When Be2SnGeAs4 [I-4] is calculated with GLLB-SC, the hole eff. mass (directional harmonic avg.) is 0.187 m₀.
We ran r2SCAN+rVV10 on a self-trapped hole in C12H12CaN2O8 [P21/c] and found that its trapping energy E_trap is 0.61 eV, its level energy relative to the VBM (E − E_VBM) is 1.77 eV and its structural distortion energy ΔE_dist is 1.16 eV.
We ran PBEsol on ZnAl5 [Cmmm] (remark: without LO-TO splitting) and found that its ω_max(Γ) is 314 cm⁻¹.
We ran r2SCAN on Y2ScPt3Si4 [P-4m2] and found that its Y 4d partial density of states at the Fermi level per eV per Y atom is 0.40, its Sc 3d partial density of states at the Fermi level per eV per Sc atom is 0.65, its Pt 5d partial density of states at the Fermi level per eV per Pt atom is 0.19 and its Si 3p partial density of states at the Fermi level per eV per Si atom is 0.22.
When a substitutional Ni impurity at the Zn site in ZnAl10O16 [R3m] (Δμ at the growth limit of lowest defect ΔH_f) is calculated with r2SCAN with HSE06 band edges (remark: further charges may be stable), the defect formation energy with E_F halfway between the VBM and CBM is 0.45 eV.
When Na5AgGe2S7 [C2/c] is calculated with r2SCAN, the slope of E_g versus pressure is 40.1 meV/GPa, the calculated band gap volume deformation potential is -1.18 eV, the calculated direct band gap deformation potential ∂E_g,dir/∂ln V is -1.51 eV and the bulk modulus (K) is 29.3 GPa.
When BaTaN2 [Cmce] is calculated with r2SCAN, the Ba-site V_zz is -12.0 ×10²¹ V/m², the electric field gradient asymmetry η at the barium nucleus is 0.29, the absolute value of eQV_zz/h at the barium nucleus is 68.7 MHz, the Ba NQR frequency ν_NQR (highest line) is 34.9 MHz, the Ta-site V_zz is -34.5 ×10²¹ V/m² and the electric field gradient asymmetry η at the tantalum nucleus is 0.03.
We ran r2SCAN on the (011) Ta2NbW3Mo6 surface [Immm] (terminated by half a plane of Nb, with Mo beneath) and found that its workfunction is 3.76 eV.
When MgHg3TeSe3 [Cm] is calculated with PET-OMAD-S (machine-learned potential), the bulk modulus K is 44 GPa.
When the CuTe2Cl homobilayer is calculated with r2SCAN+rVV10, the ideal work of separation is 0.326 J/m^2, the tangential stiffness is 20.8 GPa/nm and the spacing between the closest atomic planes of the two layers is 2.61 angstrom.
We ran r2SCAN+rVV10 on Sc3Te4 [Pbam] and found that its bulk modulus K is 47 GPa.
We ran r2SCAN on LaMg2PtAu [I4mm] and found that its calculated electronic band gap is 0.00 eV.
We ran r2SCAN+rVV10 with HSE06 band edges on the 2D heterostructure InOBr/Mo0.5W0.5Se2 (remark: this method failed a lab check: barrier for holes) and found that its band offset VBM(Mo0.5W0.5Se2) − VBM(InOBr) is 2.49 eV.
When a freestanding sheet of Hf2TaSe6 [R-3] (3-layer) is calculated with HSE06+D3(BJ), the workfunction is 4.95 eV.
When Sr2IrZn3Ge4 [P-4m2] is calculated with r2SCAN, the plasma energy is 5.16 eV, the rms band velocity at the Fermi level is 7.03 ×10⁵ m/s, the product of resistivity and mean free path is 14.2 ×10⁻¹⁶ Ω m², the lowest plasma frequency ω_p is 3.34 eV, the largest principal value of ω_p is 5.86 eV and the electrical resistivity times electron mean free path (ρ·λ) for transport along the best axis is 11.4 ×10⁻¹⁶ Ω m².
When KLiPaTe3 [Cmcm] is calculated with r2SCAN+rVV10, the magnetic moment is 0.00 μ_B/atom.
When n-type carriers in Cd3SiO5 [P4/nmm] is calculated with HSE06 + SOC, the (PF/τ)_max (300 K) is 2.3 ×10¹⁰ W/(m K² s), the (PF/τ)_max (600 K) is 6.2 ×10¹⁰ W/(m K² s) and the (PF/τ)_max (900 K) is 11 ×10¹⁰ W/(m K² s).
We ran BEEF-vdW on stannite-type Cu2ZnGeSe4 and found that its cell parameter a is 5.700 angstrom and its lattice constant c is 11.442 angstrom. When it is measured, a = 5.606 Å (reported as stannite, Cu/Zn disorder likely, X-ray diffraction).
We ran r2SCAN on AgRhS2 [P-3m1] and found that its lowest optical phonon frequency at Γ (imaginary shown as negative) is 30.40 cm⁻¹.
When Y4Mg3Ru2 [P2/m] is calculated with r2SCAN, the Y 4d partial density of states at the Fermi level per eV per Y atom is 0.84 and the Ru 4d partial density of states at the Fermi level per eV per Ru atom is 0.56.
We ran r2SCAN+U on MgMnGaO4 [P4_122] and found that its energy above the convex hull is 10 meV/atom and its mass per unit volume is 4.88 g cm⁻³.
We ran r2SCAN on Hf4VRu5 [P4/mmm] and found that its Fermi-level density of states is 0.28 per eV per atom.
We ran LDA on KGaO2 [P6_3/mmc] (lattice parameters set to KScO2 values) and found that its lowest optical phonon frequency at Γ (imaginary shown as negative) is 57.44 cm⁻¹, its average ε_∞ is 3.933, its mean long-wavelength refractive index is 1.983 and its double refraction (n_e − n_o) is -0.166.
We ran r2SCAN on NaNi3Al4O12 [Amm2] and found that its mass per unit volume is 3.92 g cm⁻³ and its atomization energy per atom is 5.28 eV atom⁻¹.